Computed values

* Rb$_{3}$LaTe$_{2}$O$_{9}$ in P6$_{3}$/mmc: r2SCAN nearest-neighbour bond length d(Te–O) 1.88 angstrom, nearest-neighbour bond length d(La–O) 2.39 angstrom, nearest-neighbour bond length d(Rb–O) 3.02 angstrom
* La$_{4}$Pt$_{2}$I$_{3}$ in P$\bar{3}$m1: r²SCAN+rVV10 nearest-neighbour bond length d(La–Pt) 2.90 angstrom, nearest-neighbour bond length d(La–I) 3.32 angstrom
* LiSnAs in R-3m: r²SCAN+rVV10 nearest-neighbour bond length d(Li–As) 2.61 angstrom, nearest-neighbour bond length d(Sn–As) 2.80 angstrom
* Fr$_{2}$PbF$_{6}$ in P$\bar{3}$m1: r2SCAN nearest-neighbour bond length d(Pb–F) 2.08 angstrom, nearest-neighbour bond length d(Fr–F) 3.18 angstrom
* NaTa$_{2}$Te$_{4}$ in C2/m: r²SCAN+rVV10 nearest-neighbour bond length d(Ta–Te) 2.78 angstrom, nearest-neighbour bond length d(Na–Te) 3.14 angstrom
* FeF4 in P212121: r²SCAN+U nearest-neighbour bond length d(Fe–F) 1.71 angstrom
* cubic lanthanum oxyfluoride in F$\bar{4}$3m: r2SCAN nearest-neighbour bond length d(La–F) 2.49 angstrom, nearest-neighbour bond length d(La–O) 2.49 angstrom
* Hf6CuZn5 in Immm: r2SCAN nearest-neighbour bond length d(Hf–Cu) 2.81 angstrom, nearest-neighbour bond length d(Hf–Zn) 2.82 angstrom
* Mg5Rh6P in Immm: r2SCAN nearest-neighbour bond length d(Rh–P) 2.46 angstrom, nearest-neighbour bond length d(Mg–Rh) 2.58 angstrom
* CsAg$_{7}$S$_{4}$ in P4/n: r2SCAN nearest-neighbour bond length d(Ag–S) 2.42 angstrom, nearest-neighbour bond length d(Cs–S) 3.60 angstrom
* KCu$_{2}$HfBr$_{8}$ in P$\bar{1}$: r²SCAN+U+rVV10 nearest-neighbour bond length d(Cu–Br) 2.36 angstrom, nearest-neighbour bond length d(Hf–Br) 2.56 angstrom, nearest-neighbour bond length d(K–Br) 3.20 angstrom
* Sr$_{2}$MgRhO$_{6}$ in I4/m: r2SCAN nearest-neighbour bond length d(Rh–O) 1.91 angstrom, nearest-neighbour bond length d(Mg–O) 2.03 angstrom, nearest-neighbour bond length d(Sr–O) 2.61 angstrom
* IrF4 in P212121: r2SCAN nearest-neighbour bond length d(Ir–F) 1.85 angstrom
* Er$_{3}$Rh$_{3}$Ga$_{8}$ in Immm: r2SCAN nearest-neighbour Ga–Ga distance 2.51 angstrom, nearest-neighbour bond length d(Rh–Ga) 2.53 angstrom, nearest-neighbour bond length d(Er–Rh) 2.92 angstrom, nearest-neighbour bond length d(Er–Ga) 3.00 angstrom
* K$_{2}$AgPaSe$_{4}$ in P2/m: r²SCAN+rVV10 nearest-neighbour bond length d(Pa–Se) 2.71 angstrom, nearest-neighbour bond length d(Ag–Se) 2.88 angstrom, nearest-neighbour bond length d(K–Se) 3.18 angstrom
* Sr2HfCl8 in C2/m: r²SCAN+rVV10 nearest-neighbour bond length d(Hf–Cl) 2.41 angstrom, nearest-neighbour bond length d(Sr–Cl) 2.88 angstrom
* Ba$_{4}$Ir in I4$_{1}$/amd: r2SCAN nearest-neighbour bond length d(Ba–Ir) 2.99 angstrom
* YMg$_{7}$Ag$_{5}$ in Imm2: r2SCAN nearest-neighbour Ag–Ag distance 2.77 angstrom, nearest-neighbour bond length d(Mg–Ag) 2.79 angstrom, nearest-neighbour bond length d(Y–Mg) 3.24 angstrom
* MoGe in P2$_{1}$3: r2SCAN nearest-neighbour bond length d(Mo–Ge) 2.49 angstrom
* ScMgTi in P4/nmm: r2SCAN nearest-neighbour Ti–Ti distance 2.91 angstrom, nearest-neighbour bond length d(Sc–Ti) 3.04 angstrom, nearest-neighbour Mg–Mg distance 3.13 angstrom
* BaGeB2S6 in P1: r2SCAN nearest-neighbour bond length d(B–S) 1.91 angstrom, nearest-neighbour bond length d(Ge–S) 2.20 angstrom, nearest-neighbour bond length d(Ba–S) 3.27 angstrom
* Ta$_{5}$WRu$_{4}$ in P4/mmm: r2SCAN nearest-neighbour bond length d(Ta–Ru) 2.72 angstrom, nearest-neighbour bond length d(Ta–W) 2.75 angstrom
* Ba3Er4O9 in R32: r2SCAN nearest-neighbour bond length d(Er–O) 2.18 angstrom, nearest-neighbour bond length d(Ba–O) 2.68 angstrom
* AgHg(BF4)F2 in P1: r²SCAN+rVV10 nearest-neighbour bond length d(B–F) 1.39 angstrom, nearest-neighbour bond length d(Hg–F) 1.98 angstrom, nearest-neighbour bond length d(Ag–F) 2.32 angstrom